Simulation summary

Y₃Rh₇Si₄ in C2/m was studied in DFT (r2SCAN), where its DOS(EF) equals 0.36 per eV per atom. Within DFT (r2SCAN), K2ZrV2O8 in P-3 is found to have a ΔE_hull of 13 meV per atom, a cohesion energy of 5.84 eV atom⁻¹ and a mass density of 2.85 g/cm3. AlRhO2 in P63/mmc was studied in DFT (r2SCAN), where its unscreened Drude plasma frequency ħω_p equals 5.87 eV, its minimum Drude plasma frequency over polarization directions equals 1.08 eV, its lowest plasmon excitation energy equals 5.39 eV, its LSPR quality factor −ε′/ε″ (λ = 633 nm) equals 1.6 and its solar energy absorption of an opaque layer equals 40 %. Zr₂Ni in C2/m was studied in DFT (r2SCAN), where its plasma energy equals 3.15 eV, its r.m.s. Fermi speed equals 2.75 ×10⁵ m/s, its ρλ equals 14.7 ×10⁻¹⁶ Ω m², its smallest intraband plasma frequency equals 2.60 eV, its maximum plasma energy ħω_p equals 3.67 eV and its product of resistivity and electron mean free path along the most favourable axis equals 11.3 ×10⁻¹⁶ Ω m². CuAlSe2 in R3m was studied in DFT (r2SCAN), where its DOS(EF) equals 0.043 per eV per atom. tetragonal CuInS₂ (110) grown on cubic GaAs (110) was studied in r2SCAN+rVV10 with HSE06 band edges, where its valence-band edge of CuInS₂ above that of GaAs equals -0.540 eV and its conduction-band edge of CuInS₂ above that of GaAs equals -0.658 eV. Within DFT (r2SCAN), Cd₇Sn in Fm-3m is found to have a lowest zone-center optical phonon frequency (negative if imaginary) of 38.01 cm^-1. Within DFT (r2SCAN), Sc₂ZrRh in P4/mmm is found to have an unscreened Drude plasma frequency ħω_p of 3.35 eV, a minimum Drude plasma frequency over polarization directions of 2.65 eV, a lowest plasmon excitation energy of 8.65 eV, a LSPR quality factor −ε′/ε″ (λ = 633 nm) of 0.05, a solar energy absorption of an opaque layer of 41 % and a luminous transmittance of a 10 nm thick film of 26 %. Within DFT (r2SCAN), In₂AsSe in P4/mmm is found to have a barycentre of the filled part of the As 4p band referenced to the Fermi energy of -2.88 eV, an electron occupation of the 4p subshell per selenium atom of 4.5 and a barycentre of the filled part of the Se 4p band referenced to the Fermi energy of -3.83 eV. Within TASK, CoPtSi in P4/nmm (under uniaxial strain of -2.25% in the [001] direction) is found to have a theoretical electronic band gap of 0.00 eV. Within r2SCAN+rVV10, CoTaTe5 in Cmcm is found to have a ρλ along the worst axis of 53.8 ×10⁻¹⁶ Ω m². Within DD-r2SCANH, In₂Sn₂O₇ in C2/m is found to have a theoretical electronic band gap of 3.90 eV. Ag₂Au₂SnPbO₄ in C2 ((001)-plane biaxial strain: +0.5%) was studied in DFT (r2SCAN), where its lowest zone-center optical phonon frequency (negative if imaginary) equals 25.80 cm^-1. Pt₃In₂Cu in P-3m1 was studied in r2SCAN+SOC, where its heat of formation equals -0.16 eV atom⁻¹. Ti₄TaN₄ in I4/m was studied in DFT (r2SCAN), where its Bader volume averaged over Ti sites equals 8.7 Å3, its Bader volume averaged over Ta sites equals 16.5 Å3 and its Bader volume averaged over N sites equals 11.1 Å3. Within DFT (r2SCAN), NiCuSn₄ in P4/mmm is found to have an elastic stiffness constant C11 of 113 GPa, an elastic stiffness constant C12 of 78.9 GPa, an elastic stiffness constant C13 of 56.6 GPa, an elastic stiffness constant C33 of 132 GPa, an elastic stiffness constant C44 of 17.7 GPa and an elastic stiffness constant C66 of 38.0 GPa. Within DFT-LDA, a neutral Zn monovacancy (next to 2 Au, 8 Ni and 2 Zn) in Ni₆AuZn₅ in P2/m (24-atom host supercell, chemical potentials taken from the elemental phases) (remark: doubtful: it includes the strain energy of another functional's geometry) is found to have a defect formation enthalpy ΔHf of 3.27 eV. Within DFT (r2SCAN), BaSnO₃ (barium stannate) in C2/m is found to have a Ba-site bond length averaged over the 6 nearest neighbours of 2.706 angstrom. Within DFT (r2SCAN), CsZnH₃ in P2₁/c is found to have an electron effective mass for density of states calculations of 1.4 m₀, an effective density of states in the conduction band at 300 K of 3.9e+19 per cm³, a splitting between the lowest and second-lowest conduction bands of 0.20 eV, an effective mass (holes) of 1.3 m₀, a density-of-states mass md* for holes of 1.7 m₀ and a hole effective density of states (Nv) at 300 K of 5.3e+19 per cm³. Within r2SCAN+rVV10, CsErCdTe₃ in Cmcm is found to have a Bader volume averaged over Cs sites of 39.2 Å3, a Bader volume averaged over Er sites of 17.1 Å3, a Bader volume averaged over Cd sites of 21.9 Å3 and a Bader volume averaged over Te sites of 46.8 Å3. BaBiO₃ (barium bismuthate) in Pm-3m was studied in DFT (r2SCAN), where its density of states at the Fermi level with spin-orbit coupling equals 0.16 per eV per atom. Within DFT (r2SCAN), kesterite CZTS is found to have a shear modulus of 32 GPa and an E of 85 GPa. Hf₃Pd₂ZnAl₃ in P-62m was studied in DFT (r2SCAN), where its reflectance dip wavelength equals 530 nm and its reflectivity at the bottom of the spectral dip equals 53 %. Within r2SCAN+rVV10 with HSE06 band edges, Te on the Sb site in BiSb₇Te₁₂ in C2/m (Wyckoff 4i, x = 0.39, y = 0, z = 0.19, growth conditions giving the defect its lowest formation energy) (remark: further charges may be stable) is found to have a formation energy (charge +1, Fermi level at VBM) of 0.43 eV, a formation energy (charge 0, Fermi level at VBM) of 0.71 eV and a formation energy (charge -1, Fermi level at VBM) of 0.98 eV. Within r2SCAN+rVV10 with HSE06 band edges, TiO₂ (112) [I4₁/amd] grown on spinel MgIn₂S₄ (100) is found to have a valence-band edge of TiO₂ above that of MgIn₂S₄ of -1.28 eV and a conduction-band edge of TiO₂ above that of MgIn₂S₄ of -0.41 eV. Within HSE06+SOC, conduction electrons in BaTa₆O₁₆ in Amm2 is found to have a Seebeck coefficient at 900 K and a carrier concentration of 1e+18 cm⁻³ of -684 μV K⁻¹, a Seebeck coefficient at 900 K and a carrier concentration of 1e+19 cm⁻³ of -486 μV K⁻¹, a Seebeck coefficient at 900 K and a carrier concentration of 1e+20 cm⁻³ of -290 μV K⁻¹ and a Seebeck coefficient at 900 K and a carrier concentration of 1e+21 cm⁻³ of -115 μV K⁻¹. Mn₂ZrTe₄ in C2/m was studied in r2SCAN+rVV10, where its shear modulus equals 25.8 GPa, its E equals 65.3 GPa, its Poisson's coefficient ν equals 0.27, its mass density equals 6.25 g/cm3, its bulk modulus of elasticity equals 46.0 GPa and its universal elastic anisotropy index equals 0.25. Mo₂As₃ in C2/m (under uniaxial strain of -1% in the [001] direction) was studied in DFT (PBEsol), where its density of states within about 0.2 eV of the Fermi energy equals 0.402 states/eV per atom, its strain energy Es equals 1.028 meV per atom and its axial stress under uniaxial loading (tensile positive) equals -1.853 GPa. Li on the Nb site in Li₈Nb₂O₉ in P-1 (crystallographic site 2i, (x, y, z) = (0.14, 0.12, 0.86)) was studied in r2SCAN with HSE06 band edges (remark: further charges may be stable), where its (+1/0) defect level above the top of the valence band equals 1.12 eV, its (+1/0) defect level below the bottom of the conduction band equals 3.82 eV, its (0/-1) defect level above the top of the valence band equals 2.10 eV, its (0/-1) defect level below the bottom of the conduction band equals 2.84 eV, its (-1/-2) defect level above the top of the valence band equals 2.37 eV and its (-1/-2) defect level below the bottom of the conduction band equals 2.57 eV. Rb₃SrZn₂F₉ in P-3m1 was studied in DFT (r2SCAN), where its size of the Zn NMR quadrupolar coupling CQ equals 1.11 MHz and its maximum zinc nuclear quadrupole resonance (NQR) frequency equals 0.334 MHz. Fe₂Co₇ in P-62m was studied in optPBE-vdW (remark: doubtful: it includes the strain energy of another functional's geometry), where its heat of formation equals 0.06 eV atom⁻¹. Pb₃Sn₂Se₄Te in R3m was studied in DFT-LDA, where its lowest zone-center optical phonon frequency (negative if imaginary) equals 17.67 cm^-1.